Calculated properties

vdW-DF-cx gives PtTe [R-3m] a unit-cell volume (hexagonal axes, 12 atoms) of 271.2 Å³. r2SCAN+U+rVV10 gives Cs2MnBr6 [Fm-3m] a cell volume of 1175 Å³, a number of formula units Z of 4 and a volume per atom of 32.65 Å³. rev-vdW-DF2 gives CdZn2WAs4 [I-42m] a unit-cell volume (Z = 2) of 396.3 Å³. DFT-r2SCAN predicts that EuHfN2 [R-3m] has a cell volume V (hexagonal axes, 12 atoms) of 163.7 Å³ and a volume per atom of 13.64 Å³. DFT-r2SCAN predicts that Hf5Zr3Pt2Cu2 [Cm] has a volume of the unit cell of 461.1 Å³ and a number of atoms in the cell of 24. DFT-PBEsol gives Na2Sc2S3Te [C2] a cell volume of 421.4 Å³, a number of atoms in the cell of 16 and a volume per atom of 26.34 Å³. r2SCAN+rVV10 gives Al2O2BrCl [Pmm2] a cell volume V (6 atoms) of 93.36 Å³. r2SCAN+rVV10 predicts that K2PtCl6 [I4/m] has a conventional cell volume (18 atoms) of 451.1 Å³. SevenNet-0 (machine-learned potential) predicts that ScCu2AlO4 [P-3m1] has a volume of the unit cell of 92.76 Å³, a number of atoms in the cell of 8 and a volume per atom of 11.60 Å³. DFT-PBEsol gives Cu5Zn2Al [I4/mmm] a volume of the unit cell of 194.1 Å³ and a number of formula units Z of 2. r2SCAN+rVV10 predicts that La2GeBrCl [P3m1] has a cell volume (5 atoms) of 156.8 Å³. DFT-r2SCAN predicts that In3ScAl2N6 [P31m] has a unit cell volume of 162.4 Å³ and a number of atoms in the cell of 12. PET-MAD-S 1.6 (machine-learned potential) gives InGa2AlAs4 [P-42m] a unit-cell volume (8 atoms) of 193.4 Å³. DFT-r2SCAN predicts that Ba6PdGe14Si9O54 [P3] has a volume of the unit cell of 1147 Å³ and a number of formula units Z of 1. r2SCAN+D3(BJ) predicts that Nb2SeTe3 [P3m1] has a unit cell volume (6 atoms) of 156.0 Å³. r2SCANh gives NaYVWO6 [P21] a unit cell volume (20 atoms) of 228.8 Å³.